Calculated properties

DFT-r2SCAN run on AgPd₆Sc₅ (space group Immm) finished: volume = 17.5 Å³ per atom
PET-MAD-S 1.6 (machine-learned potential) run on Sr2AuZn (space group P21/m), +1.5% biaxial strain in the (001) plane finished: volume = 30.6 Å³ per atom
DFT-HSE06 run on Sr4YTi3O12 (space group Im-3m) finished: size of the largest magnetic moment inside any oxygen atomic sphere = 0.12 Bohr magnetons
r2SCAN+U run on FeGeSbO6 (space group P-31c) finished: iron electric field gradient (Vzz) = -0.64 ×10²¹ V/m², ηQ(Fe) = 0.00, germanium electric field gradient (Vzz) = 1.93 ×10²¹ V/m², ηQ(Ge) = 0.00, unsigned quadrupole coupling constant (QCC) of Ge = 9.13 MHz, highest ν_NQR(Ge) = 1.52 MHz
AM05 run on MgSnSeTe (space group P6₃mc) (remark: doubtful: it includes the strain energy of another functional's geometry) finished: E_f = -0.61 eV per atom
DFT-r2SCAN run on YMn2Pd9 (space group P4/mmm) finished: largest sphere-integrated spin magnetic moment = 4.19 Bohr magnetons
DFT-PBEsol run on Ca₂SeF₂ (space group I4/mmm) finished: E_f = -3.13 eV per atom
DFT-r2SCAN run on Cu₄Tl₃NaTe₂O₁₂ (space group C2/m) finished: b-axis electron effective mass = 2.1 mₑ, electron effective mass along a direction 2° from [001] = 2.5 mₑ, electron effective mass at 2° from the normal to the bc plane = 5.2 mₑ
HSE06 with spin–orbit coupling run on SnSr₃Se₄ (space group P4/mmm), hole transport finished: maximum PF/τ at 300 K = 8.7 ×10¹⁰ W/(m K² s), maximum PF/τ at 600 K = 16 ×10¹⁰ W/(m K² s)
DFT-r2SCAN run on Zn₃V₃C (space group Fd-3m) (remark: metallic, and in good metals electrons carry most of the heat) finished: ratio of bulk modulus to shear modulus = 1.58, longitudinal speed of sound = 6.80 km s⁻¹, speed of sound (transverse waves) = 3.98 km s⁻¹, Debye-averaged speed of sound = 4.41 km s⁻¹, ΘD = 571 K, minimum lattice thermal conductivity κ_min = 1.6 W/(m·K)
vdW-DF2 run on TaSbO5 (space group P4/nmm) (remark: doubtful) finished: hole effective mass (harmonic mean over directions) = 2.886 mₑ
HSE06+D3 run on Bi₄As₂Se₃ (space group P-3m1), +0.75% uniaxial strain along [1-100] finished: calculated lowest direct bandgap = 0.730 eV, E_strain = 0.389 meV atom⁻¹, σ_uniaxial (tensile > 0) = 0.603 GPa